Simulation summary

Crystal  Symmetry  Case  Functional  Remark  Result
Ca2Ru3O8  C2/m  (110) surface, 5.0 Å film  HSE03  -  largest spin moment on one atom 1.321 μB
MnAu₅Cu₆(001) slab  #71  thickness t = 5.9 Å  HSE06  -  calculated band gap 0.00 eV
TaW  Fd-3m  -  r2SCAN  metallic, and in good metals electrons carry most of the heat  electronic thermal conductivity by Wiedemann Franz at 300 K 100 W/(m K); bulk over shear modulus 3.44; longitudinal sound speed 4.46 km/s; transverse sound speed 2.04 km/s; mean sound speed 2.30 km/s; Debye temperature 268 K; minimum lattice thermal conductivity 0.73 W/(m K)
NaNp₂F₉  #62  -  r2SCAN  -  site moments (Np) 2.63 μB